{"formula": "SrGaCmO4", "sg": "I4mm", "xc": "hybrid DFT (HSE06)", "calculated band gap [eV]": 4.96}
{"formula": "MgBi2O4", "sg": "P42/mbc", "xc": "r²SCAN + spin-orbit coupling", "r2SCAN band gap with spin-orbit coupling [eV]": 2.66}
{"formula": "Nb4Mg3O12F2", "sg": "R-3m", "xc": "DFT (r2SCAN)", "density [g/cc]": 4.20, "energy relative to the most stable decomposition products [meV per atom]": 223, "E_coh per atom [eV atom⁻¹]": 6.07}
{"formula": "Al7Au3Tm", "sg": "R-3c", "xc": "DFT (r2SCAN)", "optical dielectric constant (real part, 633 nm)": 9.6, "ε_2 at 633 nm": 34}
{"formula": "Ba3(BO3)P", "sg": "P63/mmc", "xc": "r²SCAN + spin-orbit coupling", "undoped Seebeck coefficient at 900 K [μV/K]": 256}
{"formula": "a-ZrSiO4", "case": "native oxygen interstitial (O_i), average over sites", "xc": "hybrid DFT (HSE06)", "remark": "this method missed its lab check; a learned potential made the glass; only 2 of 6 sites gave a value", "unrelaxed charge transition level from E_VBM, -2 → -1 in the -2 geometry [eV]": 0.49, "-2 → -1 charge transition level below the conduction band bottom, atoms fixed in the relaxed structure of charge state -2 [eV]": 5.18}
{"formula": "AsSe2", "sg": "C2/m", "xc": "r²SCAN+rVV10", "density [g/cc]": 5.04}
{"formula": "CrIn2NaCl6", "sg": "P21/c", "xc": "r²SCAN+U+rVV10", "In quadrupolar coupling magnitude [MHz]": 35.6, "highest ν_NQR(In) [MHz]": 5.80, "Cr-site V_zz [×10²¹ V/m²]": 0.31, "η_Q(Cr)": 0.25, "Cr quadrupolar coupling magnitude [MHz]": 1.13, "highest ν_NQR(Cr) [MHz]": 0.570}
{"formula": "NaTaO3/Na0.5Ag0.5NbO3 interface, strained to SrTiO3 (001)", "xc": "a dielectric-dependent hybrid + spin-orbit coupling", "ΔE_v (NaTaO3 relative to Na0.5Ag0.5NbO3) [eV]": -1.03, "calculated band gap of NaTaO3 [eV]": 4.45, "calculated band gap of Na0.5Ag0.5NbO3 [eV]": 2.49}
{"formula": "PdCu2Si", "sg": "Cmcm", "xc": "DFT (r2SCAN)", "calculated band gap [eV]": 0.00}
{"formula": "W3O8", "sg": "P2/c", "xc": "r²SCAN+U shifted to the HSE06 gap", "RI (long-wavelength limit)": 2.57, "optical dielectric constant": 6.61, "real refractive index (589 nm)": 2.62, "long-wavelength birefringence": 0.388, "birefringence Δn at 589 nm": 0.175, "direct absorption edge (α = 1 μm⁻¹) [eV]": 1.24}
{"formula": "Ga2Pt4FeMn", "sg": "P4/mmm", "case": "osmium at the iron position (Os_Fe), 1 in every 4 substituted", "xc": "r²SCAN+rVV10", "remark": "doubtful: it includes the strain energy of another functional's geometry", "ΔE_sub [eV]": 1.67}
{"formula": "AlPrGeH", "sg": "P4/nmm", "xc": "DFT (r2SCAN)", "bulk modulus B [GPa]": 77}
{"formula": "Sc2CoGe2", "sg": "C2/m", "xc": "DFT (r2SCAN)", "E_form [eV atom⁻¹]": -0.76}
{"formula": "CuGe", "sg": "Imma", "xc": "DFT (r2SCAN)", "average volume per atom [A^3/atom]": 15.3}
{"formula": "Pd5SiSb", "sg": "P4/mmm", "xc": "DFT (r2SCAN)", "elastic tensor component C11 [GPa]": 228, "elastic tensor component C12 [GPa]": 162, "elastic tensor component C13 [GPa]": 125, "elastic tensor component C33 [GPa]": 234, "elastic tensor component C44 [GPa]": 47.5, "elastic tensor component C66 [GPa]": 87.8}
{"formula": "Cu6AgGa", "sg": "P-6m2", "xc": "DFT (r2SCAN)", "E_form [eV atom⁻¹]": -0.01}
{"formula": "MoW3Se3Te5", "sg": "P3m1", "case": "niobium at the tungsten position (Nb_W) (next to 6 Se), 1 in every 9 substituted", "xc": "DFT-LDA", "remark": "doubtful: it includes the strain energy of another functional's geometry", "ΔE_sub [eV]": -1.21}
{"formula": "InGa2AlSb4", "sg": "P-42m", "case": "-1% biaxial strain in the (001) plane", "xc": "optB88-vdW", "softest optical mode frequency at q = 0 (negative if unstable) [1/cm]": 36.04}
{"formula": "Bi4CuPd15", "sg": "P4/mmm", "xc": "DFT (r2SCAN)", "plasma energy ħω_p [eV]": 2.28, "Fermi velocity v_F (rms) [×10⁵ m/s]": 3.36, "resistivity–mean free path product (ρλ) [×10⁻¹⁶ Ω m²]": 36.4, "ω_p,min [eV]": 1.73, "maximum Drude plasma frequency [eV]": 2.51, "resistivity scaling figure of merit ρλ for the best axis [×10⁻¹⁶ Ω m²]": 30.2}
{"formula": "parakeldyshite (ZrNa2Si2O7)", "sg": "P-1", "case": "300 K", "xc": "DFT (r2SCAN)", "κ_lat [W/mK]": 1.9, "phonon thermal conductivity of the isotopically pure crystal [W/mK]": 2.0, "κ_lat (grain size 100 nm) [W/mK]": 1.8, "thermal diffusivity of the lattice [mm²/s]": 0.83, "heat capacity at constant volume (C_v) [MJ/(m³ K)]": 2.36, "anharmonic phonon linewidth as a percentage of phonon frequency (weighted by heat capacity)": 4.1}
{"formula": "OsCoY", "sg": "Imma", "xc": "DFT (r2SCAN)", "E_form [eV atom⁻¹]": -0.26}
{"formula": "YTiSbO6", "sg": "P312", "xc": "DFT (r2SCAN)", "density [g/cc]": 5.23, "energy relative to the most stable decomposition products [meV per atom]": 20, "E_coh per atom [eV atom⁻¹]": 6.00}
{"formula": "BiCl2F", "sg": "Immm", "xc": "r²SCAN+rVV10", "effective electron mass in the a direction [mₑ]": 0.30, "electron mass parallel to the b-axis [mₑ]": 2.3, "m_e*[001] [mₑ]": 3.5}
{"formula": "LaSr14Ba", "sg": "P4/mmm", "xc": "DFT (r2SCAN)", "density of states at the Fermi level [per eV per atom]": 0.84}
{"formula": "Ti2Al5Ge", "sg": "Cmmm", "case": "(101) surface", "xc": "DFT (PBEsol)", "specific surface energy [J/m²]": 1.54}
{"formula": "fluorite cadmium(II) fluoride", "lab value": "Debye temperature = 328 K", "xc": "HSEsol", "characteristic Debye temperature Θ [K]": 333}
{"formula": "LaMnSe3", "sg": "P21/c", "xc": "r²SCAN+rVV10", "elastic tensor component C46 [GPa]": -8.5}
{"formula": "CoPt3", "sg": "C2/m", "case": "+3.6% biaxial strain in the (001) plane, other dimensions held", "xc": "DFT (r2SCAN)", "softest optical mode frequency at q = 0 (negative if unstable) [1/cm]": 70.65}
{"formula": "cubic calcium difluoride", "case": "lanthanum at the calcium position neighboring oxygen at the fluorine position (La_Ca–O_F)", "xc": "hybrid DFT (HSE06)", "remark": "the host may rearrange around La_Ca–O_F(+2); shallow levels aren't counted", "highest charge state in which the defect is stable [e]": 2}
{"formula": "NbCoRh", "sg": "Cmcm", "xc": "DFT (r2SCAN)", "Nb 4d electron count per atom (filled states)": 4.2, "occupied Nb 4d band center relative to the Fermi level [eV]": -3.02, "Co 3d electron count per atom (filled states)": 7.8, "occupied Co 3d band center relative to the Fermi level [eV]": -2.13, "Rh 4d electron count per atom (filled states)": 8.2, "occupied Rh 4d band center relative to the Fermi level [eV]": -3.21}
{"formula": "ottemannite (ditin trisulfide)", "case": "uniaxial strain ∥ [010]: +1%", "xc": "DFT (r2SCAN)", "softest optical mode frequency at q = 0 (negative if unstable) [1/cm]": 27.54}